## MgGeN2 [R3m]
PBEsol results
conventional cell volume (hexagonal axes): 143.5 Å³
number of formula units Z: 3

## Ag3OsCl2F6 [C2/m]
r²SCAN results
cell volume V: 426.7 Å³
number of atoms in the cell: 24

## IrPd [Fddd]
r²SCAN+SOC results
cell volume V (Z = 8): 231.1 Å³

## Pb<sub>4</sub>SSe<sub>2</sub>Te [Cccm]
PBEsol results
unit cell volume: 923.3 Å³
number of formula units Z: 4

## La<sub>2</sub>AuSi [P2<sub>1</sub>/m]
r²SCAN results
volume of the unit cell: 218.7 Å³
number of atoms in the cell: 8

## V<sub>3</sub>Mo [Fm-3m]
PBEsol results
unit cell volume (Z = 4): 215.4 Å³

## Sr<sub>2</sub>Zn<sub>3</sub>In [Cm]
r²SCAN results
volume of the conventional unit cell: 303.1 Å³
number of formula units Z: 2

## YZr4Ni5Sn5 [R3m]
PBE results
unit cell volume (hexagonal axes, Z = 3): 893.3 Å³

## NaCu<sub>2</sub>S<sub>2</sub> [P-3m1]
r²SCAN results
unit cell volume (5 atoms): 84.90 Å³

## La<sub>2</sub>AsSe [P4/mmm]
HISS results
unit cell volume: 115.0 Å³
number of formula units Z: 1

## CdCl<sub>2</sub>·H<sub>2</sub>O [C2/m]
HSE06+D3 results
conventional cell volume: 815.5 Å³
number of atoms in the cell: 48
volume per atom: 16.99 Å³

## PtCoNiSi6 [Imm2, #44]
PBE results
unit cell volume (Z = 2): 253.8 Å³
volume per atom: 14.10 Å³